Task: estimate the PET-OMat-S (machine-learned potential) result for rhombohedral RbTlBa2Br6 [R3].
Answer: unit cell volume (hexagonal axes, Z = 3) 1373 Å³ and volume per atom 45.77 Å³

Task: estimate the r²SCAN result for orthorhombic MgCd [Pmma].
Answer: conventional cell volume 83.35 Å³ and number of atoms in the cell 4

Q: What does BEEF-vdW give for monoclinic KSbS2 [C2/c]?
A: The volume of the unit cell is 504.4 Å³ and the number of formula units Z is 4.

Q: What does r²SCAN give for trigonal ZrNiCuAl [P-3m1]?
A: The unit cell volume (8 atoms) is 119.1 Å³.

Q: What does r2SCAN+rVV10 give for monoclinic NaCd2ScSe3S [Cm]?
A: The cell volume V is 449.7 Å³ and the number of atoms in the cell is 16.

Task: estimate the r²SCAN result for Ca4Ga2Sn5 [P2/m].
Answer: cell volume V 282.7 Å³ and number of atoms in the cell 11

Task: estimate the LDA result for monoclinic Zn2HgBiI3 [Pm].
Answer: cell volume (Z = 1) 256.3 Å³

Q: What does r2SCAN+rVV10 give for trigonal ScTa2S6 [P-31m]?
A: The unit cell volume (9 atoms) is 184.7 Å³ and the volume per atom is 20.52 Å³.

Task: estimate the GFN1-xTB (tight binding) result for monoclinic AlGa3P2As2 [Pm].
Answer: unit cell volume 181.6 Å³ and number of formula units Z 1

Q: What does GGA-PBEsol give for Gd3GaO [Pm-3m] (remark: not the ground state)?
A: The cell volume (Z = 1) is 103.7 Å³.

Q: What does rigid-ion Morse (force field) give for Mg3ZnO4 [Pm]?
A: The unit-cell volume is 191.9 Å³ and the number of formula units Z is 2.

Task: estimate the r2SCAN+U+rVV10 result for monoclinic MnCO3·2H2O [C2/c].
Answer: unit cell volume (44 atoms) 368.7 Å³

Q: What does PBEsol, at 300 K with vibrations, on the crystal relaxed again in that give for MnAl2O4 spinel [Fd-3m]?
A: The cell volume V is 553.3 Å³ and the number of atoms in the cell is 56.

Task: estimate the r²SCAN result for hexagonal MgCdCu3Si [P63mc].
Answer: volume of the unit cell 170.7 Å³ and number of formula units Z 2

Q: What does HSE06 give for tetragonal ZrRuIr6 [P4/mmm]?
A: The unit-cell volume is 116.8 Å³, the number of formula units Z is 1 and the volume per atom is 14.59 Å³.

Q: What does SCAN give for cubic AgICl6 [Fm-3m]?
A: The conventional cell volume is 1075 Å³ and the number of atoms in the cell is 32.